DFT results

Crystal  Space group  Method  Result
fcc molybdenum  -  PBE  cell volume V (4 atoms) 64.05 Å³
Zr4Se2TeS5  Cm  LDA  cell volume V 551.9 Å³; number of atoms in the cell 24